First-principles data

formula, symmetry, case, method, CRTA Seebeck coefficient α at an n-type doping level of 10²¹ cm⁻³ and 600 K [μV K⁻¹], conductivity mass for n-type doping of 10²¹ cm⁻³ at 600 K [m_e], "Nv*K* (n-type, n = 10²¹ cm⁻³, T = 600 K)", "n-type PF_max (600 K, τ = 10 fs) [μW/(cm K²)]", "n-type PF_max (best axis, 600 K, τ = 10 fs) [μW/(cm K²)]", n-type power factor anisotropy at 600 K (best-axis peak over worst-axis value at the same doping)
Cu3RbO2, P-3m1, "temperature: 600, bands: hse06, doping: 21", "Boltzmann transport at a constant relaxation time (r2SCAN's bands fitted to HSE06's, with spin-orbit coupling)", -124, 1.20, 2.7, 36.0, 40.6, 1.4